First-principles data

1. AgMg2AlSe4 (I-42m), (110) face: r2SCAN surface energy 0.50 J/m2
2. CaZn3Al (I4mm), (100) face, 4.2 Å thick film: HSE06 (remark: doubtful: it includes the strain energy of another functional's geometry) surface energy 0.91 J/m2
3. MgCl6 (C2/m), (11-1) face: r²SCAN+rVV10 surface energy 0.23 J/m2
4. TaXe8I7F56 (I4), (112) face: r²SCAN+rVV10 surface energy 0.17 J/m2
5. LiBe2BO4 (Pmn2_1), (120) face: r2SCAN surface energy 1.22 J/m2
6. Sr2Ag (I4/mcm), (101) face, 15.8 Å thick film: HSE12s (remark: doubtful: it includes the strain energy of another functional's geometry) surface energy 0.40 J/m2
7. Ti2WCo3Ge3 (Amm2), (010) face, 5.2 Å thick film: PBEsol surface energy 2.60 J/m2
8. Y3Ag2Si4 (C2/m), (010) face, 8.4 Å thick film: HSE06 (remark: doubtful: it includes the strain energy of another functional's geometry) surface energy 1.24 J/m2